DFT results

| Compound | Space group | Method | Remark | Result |
|---|---|---|---|---|
| Zn2Ni(BF4)2F6 | R-3 | r2SCAN+rVV10 | - | total magnetic moment 0.00 μB/formula unit |
| K2ReO3 | Immm | PBEsol | - | total spin moment per formula unit 0.00 μB |
| cubic Sr₂MnTiO₆ | Fm3̄m | r2SCAN+U | - | total magnetic moment 0.00 μB/formula unit |
| orthorhombic CuTa₂O₆ | Cmmm | WC | - | net magnetic moment per f.u. 0.00 μB |
| LaBiOSe2 | P21/m | r2SCAN+rVV10 | - | magnetic moment per formula unit 0.00 μB |
| trigonal Ru₉Hg₃B₂C | P3̄m1 | AM05 | another spin order may be lower | total magnetic moment per formula unit 0.73 μB |
| monoclinic GdCd₄O(BO₃)₃ | Cm | AM05 | - | total magnetic moment per formula unit 7.00 μB |
| tetragonal CsTl₄Br₅ | P4/mmm | r2SCAN+rVV10 | - | net magnetic moment 0.00 μB/formula unit |
| trigonal Ge₃TeSe₂ | P3m1 | r2SCAN+rVV10 | - | magnetic moment 0.00 μB per formula unit |
| Lu4Hf3O12 | P-1 | r2SCAN | - | net magnetic moment 0.00 μB per formula unit |
| rhombohedral Sr₃MgCdAs₂Se₂ | R3m | r2SCAN+rVV10 | - | net magnetic moment per f.u. 0.00 μB |
| tetragonal Y₂Co₄InGe₃ | P4̄m2 | r2SCAN | - | total spin moment 0.00 μB per formula unit |
| hexagonal YbCu₂Al | P6₃/mmc | r2SCAN | - | magnetic moment 0.00 μB per formula unit |
| monoclinic Ti₂ZrMoS₈ | P2/m | HSE12 | another spin order may be lower | magnetic moment 2.00 μB/formula unit |
| Y5PtIn4 | P4/mmm | r2SCAN | - | magnetic moment 0.16 μB per formula unit |
| tetragonal ZnMn₃Al₈O₁₆ | P4̄m2 | r2SCAN+U | the magnetic order is undecided | magnetic moment 5.00 μB/formula unit |
| tetragonal TiTa₄Si₂Sb | I4/mcm | r2SCAN | - | magnetic moment per formula unit 0.00 μB |
| monoclinic CaIr₂O₅ | Pm | r2SCAN | - | magnetic moment 0.00 μB per formula unit |
| tetragonal CuBe₂AlTe₄ | I4̄ | r2SCAN+rVV10 | - | magnetic moment 0.00 μB per formula unit |
| trigonal Tl₂YSb₄O₁₂Cl | P3̄1c | r2SCAN+rVV10 | - | total spin moment 0.00 μB/formula unit |
| orthorhombic MnCoIrSn | Pmmm | r2SCAN | doubtful: it relaxed to a cell whose proportions differ from the given one's by over 8%; another spin order may be lower | net magnetic moment 5.11 μB per formula unit |
| Al5Sb3Te3 | Cm | HSE06 | - | M_tot 0.00 μB per formula unit |
| orthorhombic Fe₂BC | Amm2 | r2SCAN | another spin order may be lower | total spin moment 5.18 μB/formula unit |
| orthorhombic LiCuVO₄ | Imma | r2SCAN+U | - | total magnetic moment per formula unit 0.00 μB |